Calculated properties

Crystal  Symmetry  Case  Functional  Remark  Result
Al9 Mn2  P2_1/c  -  r2SCAN  -  average Bader volume of Mn 25.7 Å3; average Bader volume of Al 13.1 Å3
MoSi2N4 monolayer supported on Cr (110)  -  -  r2SCAN+rVV10  -  unrelaxed work of separation W_sep 0.901 J/m^2; height of the monolayer above the substrate surface 2.20 Å; WF of the contact 5.07 eV; vacuum level shift on adding the 2D layer -1.58 eV
Hf1 K2 O6 W1  Fm-3m  -  PBEsol  -  lowest zone-center optical phonon frequency (negative if imaginary) 121.1 cm^-1; average high-frequency dielectric constant 5.343; static refractive index n(0) averaged over directions 2.312; signed birefringence (n_ε − n_ω) 0.000
Al1 As1 La1 P1  P-4m2  -  PET-OMAD-S (machine-learned potential)  -  lowest zone-center optical phonon frequency (negative if imaginary) -59.56 cm^-1
Cs3 In1 O6 Tl2  C2/m  -  HSE06  doubtful: it includes the strain energy of another functional's geometry  ΔE_mix vs. R-3m CsTlO2 and R-3m CsInO2 0.643 meV/atom
monoclinic HfO2  P21/c  S on O's site next to W on Hf's site  HSE06  S_O–W_Hf(+8) may not be converged; the host may rearrange around S_O–W_Hf(+8); a level of S_O–W_Hf may be missing  total magnetization for charge state q = +8 0 μB
In1 Mg2 Sm3  P4/mmm  -  r2SCAN  4f moments left out; the magnetic order is undecided  magnetic moment per atom 0.07 μB per atom
Zr(HPO3)2  P-3  electrons  r2SCAN + spin-orbit coupling  -  max. power factor/τ (T = 300 K) 5.7 ×10¹⁰ W/(m K² s); max. power factor/τ (T = 600 K) 19 ×10¹⁰ W/(m K² s); max. power factor/τ (T = 900 K) 32 ×10¹⁰ W/(m K² s)
ZnCo2Te4  Fd-3m  -  r2SCAN  -  closest Co–Te contact distance 2.57 Å; closest Zn–Te contact distance 2.64 Å
La2 Ni1 Pt4 Si3  P-4m2  -  r2SCAN  -  incompressibility 152 GPa
As2 Hf1 Ni4  P4_2/mnm  -  r2SCAN  -  absorption cross section per unit volume of a small sphere in water from 400 to 700 nm 17 μm²/μm³; absorption cross section per unit volume of a small sphere in water from 700 to 1350 nm 6.6 μm²/μm³
Ca2 Ge7 O16  P-4b2  -  r2SCAN  -  centre of the most intense infrared absorption band 719 cm^-1; IR intensity of the most intense mode 2516 km/mol; summed IR intensity ΣI_IR 16707 km/mol; highest polar LO phonon frequency 883 cm^-1
Au1 Ga1 Mg2 S4  I-42m  -  PET-MAD-S 1.6 (machine-learned potential)  -  volume 21.9 Å3/atom
4H-SiC  -  germanium–magnesium defect pair (Ge_Si–Mg_Si)  HSE06  shallow levels aren't counted  maximum stable defect charge q 1 e; lowest stable charge state -2 e
tetragonal SrTiO3  -  titanium vacancy defect (Vac_Ti)  HSE06  sensitive to the host's soft mode; the perfect host can distort, which the reference lacks; the host may rearrange around v_Ti(0); v_Ti can rearrange into a lower defect  transition level ε(4-/0) measured from the VBM 1.24 eV; transition level ε(4-/0) measured down from the CBM 2.15 eV
Ti5VMn6  Immm  -  r2SCAN  -  G-modulus 58.8 GPa; modulus of elasticity 137 GPa; Poisson's ratio (μ) 0.16; calculated density 6.26 g/cc; B 66.9 GPa; A_U 0.13